Q: What does SevenNet-l3i5 (machine-learned potential) give for PrAg7O12 (Im-3)?
A: The lowest zone-center optical phonon frequency (negative if imaginary) is -112.6 cm-1.

Task: estimate the DFT (r2SCAN) result for Pt2Pd3 (I4/mmm) (+1.5% biaxial strain parallel to (110)).
Answer: lowest zone-center optical phonon frequency (negative if imaginary) 55.06 cm-1

Task: estimate the DFT (r2SCAN) result for Mg6TiO8 (Fm-3m) ([001] axis strained uniaxially by -1.5%).
Answer: lowest zone-center optical phonon frequency (negative if imaginary) 193.8 cm-1

Q: What does MACE-MPA-0 (machine-learned potential) give for Nb3Ru5Cu4 (Pmmm)?
A: The lowest zone-center optical phonon frequency (negative if imaginary) is 89.42 cm-1.

Q: What does DFT (PBEsol) give for ordered Mg0.5Zn0.5S (I-42d)?
A: The lowest zone-center optical phonon frequency (negative if imaginary) is 94.52 cm-1, the lattice thermal conductivity at 300 K, averaged over x, y and z is 12.97 W/m-K, the κL (⊥ c, 300 K) is 12.89 W/m-K, the phonon thermal conductivity along the c-axis at 300 K is 13.11 W/m-K and the average lattice thermal conductivity of the isotopically pure crystal at 300 K is 13.35 W/m-K.

Task: estimate the hybrid DFT (HSE06) result for Ti5Pt (Cmmm).
Answer: lowest zone-center optical phonon frequency (negative if imaginary) 70.88 cm-1

Task: estimate the MACE-MPA-0 (machine-learned potential) result for Pb3Hg2SeTe4 (R-3m).
Answer: lowest zone-center optical phonon frequency (negative if imaginary) -31.75 cm-1

Q: What does hybrid DFT (HSE06) give for scandium digermanide (Cmcm) (biaxially strained by +2% in the (001) plane, cell otherwise fixed)?
A: The lowest zone-center optical phonon frequency (negative if imaginary) is 79.46 cm-1.

Q: What does DFT (r2SCAN) give for ZrTiAs (I4/mmm) (pressurized to 5 GPa)?
A: The lowest zone-center optical phonon frequency (negative if imaginary) is 121.8 cm-1.

Task: estimate the hybrid DFT (HSE06) result for Ba2Ca2SiGeSe8 (Pm) (lattice parameters set to Ba2Ca2SiGeS8 values).
Answer: lowest zone-center optical phonon frequency (negative if imaginary) -47.60 cm-1

Task: estimate the PET-MAD-S 1.6 (machine-learned potential) result for In2AlGaTe4 (I-42m).
Answer: lowest zone-center optical phonon frequency (negative if imaginary) -32.34 cm-1

Task: estimate the DFT (PBEsol) result for In2N (P63mc) (on the lattice of Sc2N).
Answer: lowest zone-center optical phonon frequency (negative if imaginary) 33.63 cm-1

Q: What does DFT (PBEsol) give for MgHgZnS3 (Imm2)?
A: The lowest zone-center optical phonon frequency (negative if imaginary) is 37.03 cm-1.

Q: What does PET-OMAD-S (machine-learned potential) give for YAgCu (I4mm)?
A: The lowest zone-center optical phonon frequency (negative if imaginary) is 120.7 cm-1.

Q: What does DFT (PBEsol) give for ordered Sn0.1Ge0.3Si0.6 (I-4m2) ([110] axis strained uniaxially by -2%)?
A: The lowest zone-center optical phonon frequency (negative if imaginary) is 61.09 cm-1.

Q: What does DFT (LDA) give for CsIF (I4/mmm)?
A: The lowest zone-center optical phonon frequency (negative if imaginary) is 32.55 cm-1.